Computed values

We ran DFT-PBE on AuAg8In2Sb (Amm2) ((001) biaxial strain, ε = -0.8%) and found that its longest Sb–X distance (X = first-shell neighbor) is 3.313 Å and its lattice strain Δd/d_0 of the (001) planes is 1.014 %.